First-principles data

monoclinic AuCuGa₂Te₃Se [Cm] by r2SCAN -> average distance from Te to its 4 nearest neighbors 2.644 Å, average distance from Se to its 4 nearest neighbors 2.505 Å